Computed values

YHf2Zr3N6 in C2/m; DFT-PBEsol; formation energy from the elements: -1.90 eV per atom
LiInTeS in I212121; r2SCAN+rVV10; formation energy from the elements: -0.91 eV per atom
KAgBr2 in P4/mmm, superlattice period 1 + 1; PET-OMat-S+D3(BJ) (machine-learned potential); formation energy from the elements: -1.16 eV per atom
Ag5Sn in C2/m; PET-OMAD-S (machine-learned potential); formation energy from the elements: -0.02 eV per atom
NbV3C2 in Imma; DFT-r2SCAN; formation energy from the elements: -0.48 eV per atom
CdNiF6 in R-3; r2SCAN+U; formation energy from the elements: -1.93 eV per atom
La3MnAlSe7 in P63; r2SCAN+rVV10; formation energy from the elements: -1.88 eV per atom
Ti3Ru4Ni2Al3 in P-3m1; DFT-r2SCAN (remark: doubtful: it includes the strain energy of another functional's geometry); formation energy from the elements: -0.82 eV per atom
SnGe3B12 in Ima2; DFT-r2SCAN; formation energy from the elements: 0.03 eV per atom
Ru5Ni3 in P-6m2; DFT-r2SCAN; formation energy from the elements: 0.14 eV per atom
Sr2C in P4/mmm; DFT-r2SCAN; formation energy from the elements: -0.03 eV per atom
Ba8IrAu2Zn in P2/m; DFT-r2SCAN; formation energy from the elements: -0.37 eV per atom
Li2Au in Pnma; DFT-r2SCAN; formation energy from the elements: -0.46 eV per atom
Hf2Pd6Au in C2/m; DFT-r2SCAN; formation energy from the elements: -0.69 eV per atom
PaCo2SiC in Cmcm; DFT-r2SCAN; formation energy from the elements: -0.49 eV per atom
W2MoS6 in P-6m2; RPA@r2SCAN; formation energy from the elements: -0.99 eV per atom
InTi4N5 in C2/m; DFT-r2SCAN; formation energy from the elements: -1.56 eV per atom
HoNiSb in F-43m; rVV10; formation energy from the elements: -0.84 eV per atom
ordered In0.8Ga0.2As0.4Sb0.6 in I-4m2; DFT-r2SCAN; formation energy from the elements: -0.26 eV per atom
Rb2TlCdBr6 in P21/c; r2SCAN+rVV10; formation energy from the elements: -1.31 eV per atom
CsRb2Ta3O6(BO3)2 in Amm2; DFT-r2SCAN; formation energy from the elements: -2.83 eV per atom
Y-cesium tin iodide; HSEsol; formation energy from the elements: -1.02 eV per atom
Co2PdSe4 in P1, P1 order; DFT-r2SCAN; formation energy from the elements: -0.28 eV per atom
ZrTiZn10 in C2/m; DFT-r2SCAN; formation energy from the elements: -0.16 eV per atom
WTaRh6 in P-6m2; DFT-PBEsol; formation energy from the elements: -0.46 eV per atom
Ba3Os4O12 in Im-3m; DFT-r2SCAN; formation energy from the elements: -1.73 eV per atom
Ir6Ga2B in Fm-3m; r2SCAN+rVV10; formation energy from the elements: -0.17 eV per atom
ordered SnS0.6Se0.4 in C2/m; PET-OMAD-S (machine-learned potential); formation energy from the elements: -0.45 eV per atom
BaZrN2 in I-42d; DFT-r2SCAN; formation energy from the elements: -1.46 eV per atom
CaLa5Y4 in P4/mmm; DFT-r2SCAN; formation energy from the elements: 0.02 eV per atom
TiRh3 in Pm-3m; BLYP; formation energy from the elements: -0.64 eV per atom
NaAgCoBr4 in I-4; r2SCAN+U+rVV10; formation energy from the elements: -0.85 eV per atom